First-principles data

Ru2Co3Ni3 in #99 was studied in SevenNet-0 (machine-learned potential), where its volume of the conventional unit cell (8 atoms) equals 92.34 Å³ and its volume per atom equals 11.54 Å³.
Ag3Sb in #59 was studied in DFT (PBEsol), where its volume of the conventional unit cell equals 148.9 Å³ and its number of atoms in the cell equals 8.
Within r2SCAN+U, Mn3Fe2O2F8 in P-421m is found to have a volume of the conventional unit cell (Z = 2) of 364.5 Å³.
Within HSE06 hybrid DFT, MnPd2PtNi4 in #123 is found to have a volume of the conventional unit cell of 108.4 Å³ and a number of formula units Z of 1.
Co2FeAl in Fm-3m was studied in DFT-LDA, where its volume of the conventional unit cell (16 atoms) equals 172.3 Å³ and its volume per atom equals 10.77 Å³.
Au2CdSnS3Se in Cm was studied in vdW-DF3-opt1, where its volume of the conventional unit cell equals 386.3 Å³ and its number of formula units Z equals 2.
Within DFT-LDA, MgCd2Te3 in I-4m2 is found to have a volume of the conventional unit cell (Z = 2) of 389.8 Å³.
Within rVV10, Al4TeSeS2 in #156 is found to have a volume of the conventional unit cell of 203.2 Å³ and a number of formula units Z of 1.
MgSnO2 in #6 was studied in SevenNet-0 (machine-learned potential), where its volume of the conventional unit cell (Z = 4) equals 254.8 Å³.
Rh4Sn3Ge in #6 was studied in r2SCAN meta-GGA, where its volume of the conventional unit cell equals 143.5 Å³ and its number of formula units Z equals 1.
Ca2AcSnN in #123 was studied in r2SCAN+rVV10, where its volume of the conventional unit cell equals 128.3 Å³ and its number of atoms in the cell equals 5.
Ti5Al2B4 in #71 was studied in r2SCAN meta-GGA, where its volume of the conventional unit cell equals 261.6 Å³ and its number of atoms in the cell equals 22.